Simulation summary

compound  symmetry  theory  remark  result
V2Ta2Si4SbP3  I4mm, no. 107  DFT-r2SCAN  -  volume of the unit cell 360.4 Å³; number of formula units Z 2; volume per atom 15.02 Å³
AgCu3O4  Cmmm, no. 65  MACE-MPA-0 (machine-learned potential)  -  unit cell volume 193.0 Å³; number of formula units Z 2
palladium(II) disulfate  P21, no. 4  r²SCAN+rVV10  -  unit cell volume 272.2 Å³; number of formula units Z 2
TaZrC2  R-3m, no. 166  PET-OMAD-S (machine-learned potential)  -  unit cell volume (hexagonal axes) 140.6 Å³; number of formula units Z 3; volume per atom 11.71 Å³
skutterudite cobalt triphosphide  -  MS2  -  volume of the conventional unit cell (Z = 8) 456.3 Å³
RbMgCrF6  P312  DFT-HSE06  -  conventional cell volume 146.6 Å³; number of formula units Z 1
GaRh4Mn2Sb  P4/mmm, no. 123  DFT-r2SCAN  -  volume of the unit cell (8 atoms) 116.2 Å³
ordered W0.75Mo0.25O3  I4mm, no. 107  DFT-HSE06  -  unit cell volume (32 atoms) 445.3 Å³
BiZnFr  P-6m2, no. 187  PET-MAD-S 1.6 (machine-learned potential)  -  volume of the unit cell (Z = 1) 120.3 Å³
Mn3O4  I41/amd  vdW-DF3-opt2  -  unit cell volume (28 atoms) 306.3 Å³
SiH2IF  P21/m, no. 11  r²SCAN+D4  -  unit cell volume (Z = 2) 201.1 Å³
Ti2WN3  I4/mmm  PET-OMAD-S (machine-learned potential)  -  unit cell volume (Z = 2) 114.3 Å³; volume per atom 9.525 Å³
Sn3ZnSr2  P63/mmc, no. 194  DFT-r2SCAN  -  unit cell volume (Z = 2) 365.5 Å³
AlGa2P2As  P3m1, no. 156  MACE-MPA-0 (machine-learned potential)  -  volume of the conventional unit cell 130.2 Å³; number of atoms in the cell 6
PdLi2F3Cl  Amm2, no. 38  WC  -  unit cell volume (14 atoms) 194.5 Å³; volume per atom 13.89 Å³
SnNi2Te3  P-3m1, no. 164  r²SCAN+rVV10  -  cell volume 268.0 Å³; number of formula units Z 2
AlPd2Mg2  C2/m, no. 12  MACE-MPA-0 (machine-learned potential)  -  unit cell volume 177.2 Å³; number of formula units Z 2
BiCdRbI6  P312, no. 149  DFT (LDA)  doubtful: it relaxed to a cell whose proportions differ from the given one's by over 8%  volume of the unit cell 378.2 Å³; number of atoms in the cell 9; volume per atom 42.03 Å³
Li2RbKTe2  P4mm, no. 99  DFT (LDA)  -  volume of the conventional unit cell (6 atoms) 171.9 Å³; volume per atom 28.65 Å³
NiZnP  Pnma  r²SCAN+rVV10  -  volume of the conventional unit cell (12 atoms) 153.8 Å³
PdIrRu4Ge2  P-4m2, no. 115  DFT-HSE06  -  unit cell volume 109.5 Å³; number of formula units Z 1
strontium orthostannate  Cmce, no. 64  DFT-r2SCAN  -  unit-cell volume (28 atoms) 416.2 Å³
Ru2LaSi2  I4/mmm, no. 139  MACE-MPA-0 (machine-learned potential)  -  unit cell volume (Z = 2) 179.7 Å³; volume per atom 17.97 Å³
OsMgO4  P2/c, no. 13  DFT-r2SCAN  -  cell volume V (Z = 2) 130.0 Å³; volume per atom 10.83 Å³